amorphous Nd0.6Al0.4O1.5 on InAlAs2 by dielectric-dependent PBE0 (remark: a learned potential made the glass; this method failed its lab check; 4f levels left out) → theoretical insulator band gap 5.826 eV
amorphous Hf0.6Sc0.4O1.31N0.33 on GaN by dielectric-dependent PBE0 (remark: a learned potential made the glass) → theoretical insulator band gap 4.583 eV
amorphous Al₂O₃/AlGaAs₂ by dielectric-dependent PBE0 (remark: a learned potential made the glass; this method failed its lab check) → theoretical insulator band gap 7.250 eV
amorphous Mg₀.₈Sc₀.₂O₁.₁/Si by dielectric-dependent PBE0 (remark: a learned potential made the glass; this method failed its lab check) → theoretical insulator band gap 5.828 eV
amorphous Mg₀.₆Si₀.₄O₁.₀₂N₀.₂₅/GaN by dielectric-dependent PBE0 (remark: a learned potential made the glass) → theoretical insulator band gap 5.771 eV
amorphous SiZrO₄/InGaSb₂ by dielectric-dependent PBE0 (remark: a learned potential made the glass; this method failed its lab check) → theoretical insulator band gap 7.308 eV
amorphous BeSiO₃/4H-SiC by dielectric-dependent PBE0 (remark: a learned potential made the glass) → theoretical insulator band gap 8.983 eV
amorphous Al₂Si₂O₇/InGaAs₂ by dielectric-dependent PBE0 (remark: a learned potential made the glass; this method failed its lab check) → theoretical insulator band gap 8.555 eV
amorphous Si₀.₂Ti₀.₈O₂/MoS₂ monolayer by dielectric-dependent PBE0 (remark: a learned potential made the glass; this method failed its lab check) → theoretical insulator band gap 5.257 eV